In0.375Al0.125Ga0.5As/In0.5625Al0.375Ga0.0625As, strained to InP (110) by HSE06 + SOC → electron barrier from the first layer into the second 0.210 eV, hole barrier from the first layer into the second 0.163 eV, calculated first layer's gap 0.803 eV, calculated second layer's gap 1.18 eV
intermetallic PdNi4Ag (space group #216) by SevenNet-l3i5 (machine-learned potential) → bulk modulus 202 GPa
intermetallic Ag6Cd (space group #148) by r2SCAN meta-GGA → net moment 0.00 μB/atom
Nb0.75Ta0.25S2 (space group #194), random mixed crystal by r²SCAN+rVV10 → mean nearest neighbour distances (Nb–S) 2.48 Å, mean nearest neighbour distances (Ta–S) 2.47 Å
CsSmGeSe4 (space group P212121) by DFT-LDA → energy of formation -1.16 eV/atom
La3MgRh (space group C2/m) by r2SCAN meta-GGA → mean Bader charge (La) 0.84 e, mean Bader charge (Mg) -0.71 e, mean Bader charge (Rh) -1.80 e
intermetallic CrFePt2 (space group #119) by r²SCAN + SOC → magnetic anisotropy constant -10.3 MJ/m³, magnetic anisotropy energy -1.8 meV per magnetic atom
iridium silicide Ir3Si5 (space group #14), substitutional Ga impurity at the Si site (Ga(Si)), Wyckoff position 4e at (0.45, 0.22, 0.31) by r²SCAN with HSE06 band edges → transition level above valence band (0/-1) 0.01 eV, transition level below conduction band (0/-1) 1.49 eV